DFT results

NbPd₂Pt (P4/mmm, No. 123) | HISS | cell volume V 60.97 Å³ | number of atoms in the cell 4
3R-niobium disulphide | r2SCAN+rVV10 | cell volume V (hexagonal axes, Z = 3) 177.7 Å³ | volume per atom 19.74 Å³
Ca₄Ga₃Si (Pmm2, No. 25) | r2SCAN meta-GGA | cell volume V (Z = 1) 204.4 Å³
Cs₂CoO₃ (Cmce, No. 64) | r2SCAN+U | cell volume V 1040 Å³ | number of atoms in the cell 48
indium(I) oxide (Pn3̄m, No. 224) | PBEsol+SOC | cell volume V (6 atoms) 126.7 Å³ | volume per atom 21.12 Å³
Sc₃Pt₂Sn₃ (P6̄2m, No. 189) | GGA-PBEsol | cell volume V (Z = 1) 159.0 Å³
BeSbAs (Pna2₁, No. 33) | r2SCAN meta-GGA | cell volume V 274.0 Å³ | number of formula units Z 4
CrCl (I4/mmm) | r2SCAN meta-GGA | cell volume V (Z = 2) 79.84 Å³ | volume per atom 19.96 Å³